Within r2SCAN meta-GGA, MgAl$_{3}$Si$_{5}$ (#215) is found to have a shear elastic modulus of 28 GPa and a Young's modulus of 75 GPa.

Within r2SCAN+rVV10 with HSE06 band edges, interstitial Pd (Pd$_{i}$) in PdSeO$_{3}$ (#11) is found to have an E$_{ZPL}$ (electron capture, initial charge +1) of 1.69 eV, a relaxation energy for electron capture in charge state +1 of 0.46 eV, an avg. phonon energy (e⁻ capture at q = +1) of 31 meV, a lower bound to the Huang-Rhys S factor for electron capture at a centre in charge state +1 of 14.8, a classical nonradiative multiphonon (NMP) barrier for electron capture in charge state +1 of 0.83 eV and a free-to-bound emission peak (radiative electron capture, initial q = +1) of 1.23 eV.

BaSrMgTeO$_{6}$ (#8) was studied in r2SCAN meta-GGA (remark: doubtful: the cell is unstable against strain in DFT), where its Hill shear modulus equals 85.98 GPa, its Young's modulus E in the Hill approximation equals 211.5 GPa, its Poisson's ratio from the Hill-averaged bulk and shear moduli equals 0.230, its polycrystalline longitudinal sound velocity equals 6.364 km/s, its speed of sound (shear waves, polycrystal) equals 3.769 km/s and its elastic Debye temperature θ$_{D}$ equals 529.0 K.

Within GW (G0W0@r2SCAN), TiTa$_{3}$O$_{6}$ (#148) is found to have a computed VBM–CBM gap of 1.2 eV.

W replacing Pu (W$_{Pu}$) in PuIr$_{2}$ (#227) (1/8 substitution) was studied in r2SCAN meta-GGA, where its density of states within about 0.4 eV of the Fermi energy equals 1.410 states/eV per atom, its degree of spin polarisation around E$_{F}$ equals 53.15 %, its M$_{tot}$ per cell equals 33.83 μ_B and its maximum site-projected spin moment equals 5.010 μ_B.

Within r2SCAN+U, FeIrO$_{5}$ (#2) is found to have a volume dependence of the magnetic moment, ∂ln m/∂ln V of 0.18 and a hydrostatic bulk modulus of 91.7 GPa.

Within r2SCAN+rVV10, Ag$_{4}$PbCl$_{6}$ (#8) is found to have an electron density-of-states effective mass of 0.44 m₀, an effective density of states at the conduction band edge at room temperature of 7.3e+18 cm^-3, a spacing of the two lowest CBs of 0.96 eV, an effective mass of holes of 2.6 m₀, a hole density-of-states effective mass of 7.1 m₀ and an effective valence band density of states (300 K) of 4.7e+20 cm^-3.

ScMgPdGa (F-43m) was studied in r2SCAN meta-GGA, where its free-carrier plasma energy without interband screening equals 5.79 eV, its lowest bulk plasmon energy equals 12.78 eV, its localised surface plasmon Q factor (−ε$_{1}$/ε$_{2}$) for 633 nm light equals 0.62, its solar-weighted absorptance of an optically thick sample equals 38 %, its luminous transmittance T$_{lum}$ for a 10 nm thin film equals 51 % and its interband ε$_{2}$ averaged over 800–2500 nm equals 31.

Within DFT-LDA, Al$_{2}$S$_{3}$ (#9) is found to have a computed VBM–CBM gap of 2.1 eV. In the lab, Al2S3 (α, P61) shows a band gap of 4.1 eV (300 K).

ordered WSe$_{1.5}$Te$_{0.5}$ (#156) (-1.5% biaxial strain parallel to (0001)) was studied in evGW0@r2SCAN, where its computed VBM–CBM gap equals 1.4 eV.

the Bi$_{4}$Ge$_{3}$O$_{12}$(110)/Y$_{3}$GaO$_{6}$(110) heterojunction was studied in r2SCAN+rVV10 with HSE06 band edges, where its hole barrier from Bi$_{4}$Ge$_{3}$O$_{12}$ into Y$_{3}$GaO$_{6}$ equals 0.23 eV.

Within r2SCAN meta-GGA, BaGe$_{7}$P$_{12}$ (#148) (evaluated at temperature T = 600 K) is found to have a median free path of the heat carriers of 19 nm, a thermal-conductivity-weighted median phonon group velocity of 2.2 km/s and a median τ of heat-carrying phonons of 8.5 ps.

Within r2SCAN with HSE06 band edges, a vacancy on the O sublattice (V$_{O}$) in double perovskite Sr$_{2}$DyNbO$_{6}$ (4e Wyckoff site, (x, y, z) = (0.18, 0.02, 0.27)) (remark: further charges may be stable) is found to have a spectral width of the emission at room temperature (h⁺ capture, initial q = +1) of 0.64 eV.

Ca4Zn4SiGe3 (Imm2) was studied in DFT (PBEsol), where its cell volume per atom equals 21 Å3/atom.

TiNi$_{2}$Si$_{2}$ (#139) was studied in rev-vdW-DF2+SOC, where its density of states within about 0.2 eV of the Fermi energy equals 0.777 states/eV per atom.

Li3NpV2S6 (C2/m) was studied in r2SCAN meta-GGA, where its DOS-weighted average of E − E$_{VBM}$ over occupied S 3p states equals -3.06 eV.